DFT results

[HSEsol] tetragonal Al2MgTe4 [I-4, tetragonal]: volume of the conventional unit cell = 444.4 Å³, number of formula units Z = 2, volume per atom = 31.74 Å³
[MACE-MPA-0 (machine-learned potential)] alpha-LiIO3: unit cell volume = 138.7 Å³, number of formula units Z = 2
[PBE] trigonal ZnCdTe2 [P3m1, trigonal]: unit-cell volume (12 atoms) = 394.0 Å³
[WC] BaSrO4 [Cmmm]: unit cell volume (12 atoms) = 179.6 Å³
[r2SCAN] tetragonal CdCuAgSiSe4 [I-4, tetragonal]: unit cell volume (Z = 2) = 382.6 Å³, volume per atom = 23.91 Å³
[PET-OMat-S (machine-learned potential)] cubic In2Y6N [Fm-3m, cubic]: conventional cell volume (36 atoms) = 921.0 Å³
[r2SCAN+U] BaPu(PO4)2 [C2/m]: unit cell volume = 368.6 Å³, number of formula units Z = 2
[r2SCAN+U] triclinic V7SiO20 [P-1, triclinic]: cell volume (56 atoms) = 816.5 Å³, volume per atom = 14.58 Å³
[LDA] monoclinic GaIn5P6 [Pm, monoclinic]: volume of the unit cell = 286.8 Å³, number of atoms in the cell = 12
[HSE06] tetragonal CeSiC2 [I-42d, tetragonal]: unit-cell volume = 208.2 Å³, number of formula units Z = 4, volume per atom = 13.01 Å³
[r2SCAN] hexagonal Pb3Ir2RuSc3 [P-62m, hexagonal]: unit cell volume = 174.9 Å³, number of atoms in the cell = 9
[rigid-ion Morse (force field)] Ba2ZnO3 [Immm] (remark: doubtful: it relaxed to a cell whose proportions differ from the given one's by over 8%): unit cell volume (12 atoms) = 209.4 Å³
[r2SCAN] orthorhombic Ga2Pd2Ba3 [Immm, orthorhombic]: cell volume V = 423.4 Å³, number of atoms in the cell = 14
[HSE06] orthorhombic Pd2GeSi [Pmc2_1, orthorhombic]: volume of the conventional unit cell (8 atoms) = 122.5 Å³, volume per atom = 15.31 Å³
[r2SCAN] LuMo6AsS7 [P1]: cell volume (15 atoms) = 300.2 Å³
[r2SCAN] orthorhombic AlMg14LiO16 [Pmmm, orthorhombic]: unit cell volume = 292.8 Å³, number of formula units Z = 1
[PBEsol] tetragonal TaPb2ScO6 [P4/mmm, tetragonal]: unit-cell volume (Z = 1) = 132.9 Å³
[r2SCAN] tetragonal PtPdMnCr [P4mm, tetragonal]: unit cell volume = 58.16 Å³, number of atoms in the cell = 4
[PBEsol] hexagonal Sn3Pt2 [P6_3/mmc, hexagonal]: conventional cell volume = 213.5 Å³, number of atoms in the cell = 10
[PBE+U] orthorhombic VNa3F8 [Cmcm, orthorhombic]: unit cell volume (Z = 4) = 734.4 Å³
[MACE-MPA-0 (machine-learned potential)] tetragonal SnCO4 [P4/nbm, tetragonal]: volume of the unit cell (Z = 2) = 111.5 Å³
[r2SCAN] hexagonal SnAl4C4 [P6_3mc, hexagonal]: unit cell volume (Z = 2) = 224.5 Å³
[PET-MAD-S 1.6 (machine-learned potential)] Hg2SnGeP4 [I-4]: unit cell volume = 382.1 Å³, number of formula units Z = 2
[PET-OMat-S (machine-learned potential)] Sc2Ni2SnTe [R3m]: unit-cell volume (hexagonal axes) = 345.9 Å³, number of atoms in the cell = 18, volume per atom = 19.22 Å³
[r2SCAN] KO3 [I4/mcm]: cell volume = 524.2 Å³, number of atoms in the cell = 32, volume per atom = 16.38 Å³
[HSE06] tetragonal In2BeGeN4 [I-42m, tetragonal]: volume of the unit cell (Z = 2) = 193.9 Å³
[r2SCAN+U] monoclinic NiDy2KO5 [C2/m, monoclinic]: volume of the conventional unit cell (36 atoms) = 470.2 Å³
[r2SCAN+rVV10] beta-SnSe: volume of the conventional unit cell (Z = 4) = 211.6 Å³
[HSE06] orthorhombic AgPtTi4 [Cmmm, orthorhombic] (remark: doubtful: it relaxed to a cell whose proportions differ from the given one's by over 8%): volume of the conventional unit cell (12 atoms) = 196.8 Å³
[PBEsol] hexagonal SnRh2Ba [P6_3/mmc, hexagonal]: unit-cell volume = 196.5 Å³, number of atoms in the cell = 8
[r2SCAN] hexagonal NiNdAs [P6_3/mmc, hexagonal]: cell volume = 117.2 Å³, number of atoms in the cell = 6, volume per atom = 19.54 Å³
[PBEsol] tetragonal Cu4Ac4O4SeS3 [I4mm, tetragonal]: unit cell volume = 569.1 Å³, number of formula units Z = 2